* BaSr(CO₃)₂ (C2/c), p-type conduction: r2SCAN with spin–orbit coupling maximum S²σ/τ at room temperature 11 ×10¹⁰ W/(m K² s), maximum S²σ/τ at 600 K 16 ×10¹⁰ W/(m K² s), maximum S²σ/τ at 900 K 18 ×10¹⁰ W/(m K² s)
* La₃SnSi (Cmmm): r2SCAN ΔH_f -0.76 eV/atom